Calculated properties

AgGa$_5$Se$_8$ (P$\bar{4}$) / r2SCAN+rVV10 / unit cell volume (Z = 1) 339.9 Å³
Ba2CaPbO (P4/mmm) / DFT (LDA) / cell volume 140.0 Å³ / number of atoms in the cell 5
PbGeO$_2$ (Pc) / rev-vdW-DF2 / volume of the unit cell (8 atoms) 142.0 Å³ / volume per atom 17.75 Å³
MnPt$_2$Ni$_9$ (Cmmm) / DFT (PBE) / cell volume V 287.0 Å³ / number of formula units Z 2
Ac$_2$NiCoO$_6$ (P4/mmm) / DFT (r2SCAN) / unit cell volume (10 atoms) 118.2 Å³ / volume per atom 11.82 Å³
AlB2-type MgB2 (P6/mmm) / r2SCAN+rVV10 / unit cell volume 28.56 Å³ / number of atoms in the cell 3
K$_3$BP$_2$ (C2/c) / r2SCAN+D3(BJ)-ATM / cell volume 678.5 Å³ / number of atoms in the cell 24
CaBi$_4$O$_9$ (Cmc2$_1$) / r2SCAN+rVV10 / volume of the conventional unit cell (56 atoms) 795.2 Å³
Ag$_2$BiAsO$_6$ (R3) / MACE-MPA-0 (machine-learned potential) (remark: doubtful: it relaxed to a cell whose proportions differ from the given one's by over 8%) / volume of the unit cell (hexagonal axes, 30 atoms) 421.6 Å³
Mo$_3$WS$_8$ (Imm2) / PBE+D3(BJ) / cell volume V 415.3 Å³ / number of atoms in the cell 24
Cs$_2$PbGeIBr$_5$ (I4mm) / PET-OMat-S (machine-learned potential) / conventional cell volume 819.0 Å³ / number of formula units Z 2
Eu$_2$SnSeTe$_2$ (Immm) / PET-OMat-S (machine-learned potential) / unit cell volume 396.3 Å³ / number of formula units Z 2